DFT results

formula; symmetry; system; experiment; functional; remark; result
orthorhombic SiS; Cmcm; -; SiS (phase not stated): density = 1.85 g/cm³; DFT (r2SCAN); -; "mass density 2.14 g/cm3; decomposition energy (negative if stable) 80 meV per atom; cohesive energy per atom 4.30 eV atom⁻¹"
orthorhombic Nd11Cu4In9; Cmmm; -; -; DFT (r2SCAN); -; "mass density 7.58 g/cm3; decomposition energy (negative if stable) 0 meV per atom; electronic DOS g(EF) 0.67 per eV per atom"
trigonal Cs3TeO4I; P3m1; -; -; DFT (r2SCAN); -; "mass density 3.86 g/cm3; cohesive energy per atom 3.41 eV atom⁻¹"
Na3SrCrW2ReO12; P2/c; -; -; r2SCAN+U; -; "mass density 6.96 g/cm3; decomposition energy (negative if stable) 45 meV per atom"
amorphous Si70Zr18B12 oxynitride with 68% N; -; -; -; r2SCAN+rVV10; a learned potential made the glass; "ρ 3.339 g/cm3; E-modulus 157.171 GPa; average cation coordination number 4.169; mean bond length 1.802 angstrom; formation energy -1.699 eV atom⁻¹"
orthorhombic SrNiGe2; Cmcm; -; -; DFT (r2SCAN); -; "mass density 6.14 g/cm3; decomposition energy (negative if stable) -9 meV per atom; cohesive energy per atom 4.09 eV atom⁻¹; electronic DOS g(EF) 0.51 per eV per atom"
Mn2Pt3Ni2; Cm; -; -; DFT (r2SCAN); -; "mass density 13.83 g/cm3; ⟨dNN⟩ 2.581 angstrom; a-axis lattice constant 8.752 angstrom; b 2.780 angstrom; c 8.037 angstrom; β (conventional cell) 93.82 deg"
orthorhombic TiMoCo2Ge2; Pmn21; -; -; r2SCAN+rVV10; -; "mass density 8.51 g/cm3; decomposition energy (negative if stable) 82 meV per atom; cohesive energy per atom 5.19 eV atom⁻¹; electronic DOS g(EF) 0.48 per eV per atom"
orthorhombic ScSbS3; Pnma; -; -; r2SCAN+rVV10; -; "mass density 3.80 g/cm3; decomposition energy (negative if stable) 1 meV per atom; cohesive energy per atom 4.50 eV atom⁻¹"
rhombohedral Ba2Ni2Ga; R-3m; -; -; optB86b-vdW; -; "mass density 5.35 g/cm3; decomposition energy (negative if stable) 6 meV per atom; electronic DOS g(EF) 0.96 per eV per atom"
amorphous B18Nb12W70; -; -; -; DFT (r2SCAN); a learned potential made the glass; ρ 15.9 g/cm3
monoclinic Ba6CuIn2N; C2/m; -; -; DFT (r2SCAN); -; mass density 4.80 g/cm3
triclinic TiGe4O10; P-1; -; -; DFT (r2SCAN); -; "mass density 5.79 g/cm3; decomposition energy (negative if stable) 22 meV per atom; cohesive energy per atom 5.34 eV atom⁻¹"
Ra2Ni2O5; R32; -; -; r2SCAN+U; -; mass density 6.15 g/cm3
tetragonal RuNi2Si3; P4/mmm; -; -; DFT (r2SCAN); -; "mass density 7.321 g/cm3; ⟨dNN⟩ 2.445 angstrom; a-axis lattice constant 2.907 angstrom; c 8.123 angstrom; mean Si-site bond distance (CN = 14) 2.625 angstrom"
amorphous Zr0.68Ta0.22Al0.1O2.06; -; -; -; r2SCAN+rVV10; a learned potential made the glass; "ρ 6.113 g/cm3; E-modulus 136.192 GPa; average cation coordination number 6.356; mean bond length 2.082 angstrom; formation energy -3.472 eV atom⁻¹"
rhombohedral Ni2FeSbO6; R3; -; -; r2SCAN+U; -; "mass density 6.16 g/cm3; decomposition energy (negative if stable) 23 meV per atom"
orthorhombic BaAg2MnS4; I222; -; -; DFT (r2SCAN); -; mass density 4.86 g/cm3
orthorhombic Mg2AuGa3; Pmm2; -; -; DFT (r2SCAN); -; "mass density 6.862 g/cm3; ⟨dNN⟩ 2.638 angstrom; a-axis lattice constant 3.346 angstrom; b 4.375 angstrom; c 7.519 angstrom; mean Au-site bond distance (CN = 11) 2.910 angstrom"
amorphous Mn71B29; -; -; -; DFT (r2SCAN); a learned potential made the glass; ρ 6.23 g/cm3
trigonal CsNb2Sb2; P-3m1; -; -; r2SCAN+rVV10; -; "mass density 6.24 g/cm3; decomposition energy (negative if stable) 69 meV per atom; cohesive energy per atom 4.39 eV atom⁻¹; electronic DOS g(EF) 0.38 per eV per atom"
TiRu4Ta3O16; Pmm2; -; -; DFT (r2SCAN); -; "mass density 7.83 g/cm3; decomposition energy (negative if stable) 35 meV per atom; cohesive energy per atom 6.35 eV atom⁻¹; electronic DOS g(EF) 0.07 per eV per atom"
tetragonal Nb5Te4; I4/m; -; -; DFT (r2SCAN); -; "mass density 8.11 g/cm3; decomposition energy (negative if stable) 17 meV per atom; cohesive energy per atom 5.03 eV atom⁻¹; electronic DOS g(EF) 0.57 per eV per atom"
triclinic Li5Mn3Ti2O10; P-1; -; -; r2SCAN+U; -; "mass density 3.96 g/cm3; decomposition energy (negative if stable) 43 meV per atom"
monoclinic Ba4Pd3PtTe4; C2; -; -; DFT (PBEsol); -; "mass density 7.709 g/cm3; ⟨dNN⟩ 2.937 angstrom; a-axis lattice constant 6.496 angstrom; b 16.07 angstrom; c 6.496 angstrom; β (conventional cell) 90.06 deg"
rhombohedral MgGeN2; R-3m; -; MgGeN2 (Pna21): density = 4.41 g/cm³ (X-ray density, X-ray powder diffraction); hybrid DFT (HSE06); -; "mass density 3.719 g/cm3; ⟨dNN⟩ 1.819 angstrom; a-axis lattice constant 3.423 angstrom; c 16.49 angstrom; mean Ge-site bond distance (CN = 2) 1.675 angstrom"
rhombohedral MgNiSn2O6; R3; AFM stacking of FM (10-11) layers; -; DFT (r2SCAN); -; "mass density 6.180 g/cm3; ⟨dNN⟩ 2.037 angstrom"
cubic LaY12Co6; Im-3; -; -; DFT (r2SCAN); -; mass density 5.32 g/cm3
orthorhombic Er5As4Se; Immm; -; -; DFT (r2SCAN); -; "mass density 8.57 g/cm3; decomposition energy (negative if stable) 3 meV per atom; electronic DOS g(EF) 0.17 per eV per atom"
tetragonal Mn2P; P4/nmm; -; Mn2P (phase not stated): density = 6.32 g/cm³ (hexagonal); DFT (r2SCAN); -; "mass density 6.12 g/cm3; decomposition energy (negative if stable) -53 meV per atom; cohesive energy per atom 3.84 eV atom⁻¹; electronic DOS g(EF) 0.45 per eV per atom"
tetragonal ZrSnO4; P-4m2; superlattice, 1/1 stacking; -; hybrid DFT (HSE06); -; "mass density 6.675 g/cm3; ⟨dNN⟩ 2.033 angstrom; a-axis lattice constant 3.569 angstrom; c 5.351 angstrom; mean Zr–neighbor distance (4 nearest neighbors) 2.034 angstrom; mean Sn–neighbor distance (4 nearest neighbors) 2.033 angstrom"
AlB2-type VB2; P6/mmm; -; density = 5.1 g/cm³ (hexagonal, theoretical density), cohesive energy = 438.2 kcal/mol (derived from formation enthalpy at 298 K); DFT (r2SCAN); -; "mass density 5.18 g/cm3; decomposition energy (negative if stable) -61 meV per atom; cohesive energy per atom 6.46 eV atom⁻¹; electronic DOS g(EF) 0.39 per eV per atom"